Simulation summary

We ran DFT-r2SCAN on Zn3WN4 (space group I-42m) (-3% biaxial strain in the (100) plane) and found that its energy relative to the unstrained cell is 14.66 meV/atom and its mean in-plane stress, positive in tension is -6.462 GPa.
We ran DFT-r2SCAN on the (100) facet of Sc2MnSe4 (space group Fd-3m) (terminated by a half layer of Mn, with Sc2Se4 beneath, from the bulk band edges) and found that its surface electron affinity is 4.41 eV.
We ran HSE06 + spin-orbit coupling on ThCu2Ba2S5 (space group C2/m) and found that its undoped Seebeck coefficient with scattering by density of states (900 K) is -928 μV/K.
We ran optB88-vdW on Au3Hf (space group Pmmn) and found that its energy of formation is -0.50 eV/atom.